First-principles data

r2SCAN run on MgSc6N7 (R-3) finished: total magnetic moment per atom = 0.0 Bohr magnetons per atom
r2SCAN+rVV10 run on BiIn2S4 (P4/nnc, tetragonal) finished: V/N = 27 Å³ per atom
r2SCAN run on stannite Cu2CdSnSe4, at 300 K finished: median mean free path (MFP) of heat-conducting phonons = 230 nm, median group speed of heat-conducting phonon modes = 2.0 km/s, median lifetime of heat-carrying phonons = 110 ps
r2SCAN run on Ba4Ag (P4/nbm) finished: mean Bader effective charge QB of Ba = 0.41 e, mean Bader effective charge QB of Ag = -1.63 e
r2SCAN run on LaCu5 (F-43m), on the lattice of LaAg5 finished: mean nearest-neighbour distance = 2.838 Å, mean distance between the Cu site and its first-shell neighbors = 2.992 Å
r2SCAN run on SrCu4Zn9 (I4/mcm, tetragonal) finished: Vzz at the Sr nucleus = 0.34 ×10²¹ V/m², Sr-site field-gradient asymmetry parameter = 0.00, absolute value of eQV_zz/h at the strontium nucleus = 2.54 MHz, highest ν_NQR(Sr) = 0.424 MHz, Vzz at the Cu nucleus = -0.94 ×10²¹ V/m², Cu-site field-gradient asymmetry parameter = 0.71
HSE06 run on Cs3Er2NpS6 (C2/m, monoclinic) (remark: 4f levels left out) finished: theoretical smallest direct band-gap energy Eg,dir = 1.82 eV
r2SCAN+rVV10 run on Cs2AuF (Pnma, orthorhombic) finished: V/N = 34 Å³ per atom
r2SCAN run on pyrochlore Lu2Rh2O7 finished: 450 nm reflectance = 25 %, 550 nm reflectance = 20 %, 633 nm reflectance = 18 %, 650 nm reflectance = 17 %
r2SCAN+U run on K4LiPu3O8 (C2/m, monoclinic) finished: mean Bader effective charge QB of K = 0.81 e, mean Bader effective charge QB of Li = 0.92 e, mean Bader effective charge QB of Pu = 2.24 e, mean Bader effective charge QB of O = -1.36 e
PET-OMAD-S (machine-learned potential) run on PbSiGe2 (C2/m, monoclinic) finished: frequency of the lowest Γ-point optical mode (negative values denote imaginary frequencies) = 23.48 cm-1
PET-MAD-S 1.6 (machine-learned potential) run on LiSrN (P42/mmc, tetragonal) finished: V/N = 18 Å³ per atom
r2SCAN+DMFT at 600 K with a fixed double counting, paramagnetic run on L12-ordered Fe3Pt, double counting: fixed, bands: r2scan, kelvin: 600 finished: DMFT bandgap Eg in the PM phase = 0.0 eV, maximum single-axis long-lived local moment of the paramagnetic phase from DMFT = 1.90 Bohr magnetons
r2SCAN + SOC run on LaCuOSe (P4/nmm) finished: intrinsic charge-carrier density (ni, 900 K) = 1.7e+15 cm⁻³
HSE06 run on RbSnAs (P3m1, trigonal) finished: frequency of the lowest Γ-point optical mode (negative values denote imaginary frequencies) = 63.39 cm-1
HSE06 run on Sr3Al3Ge2SbO14 (P321, trigonal), vacancy on the antimony sublattice (remark: further charges may be stable) finished: (-4/-5) level relative to the valence band maximum = 3.67 eV, (-4/-5) level's depth below the conduction band minimum = 1.80 eV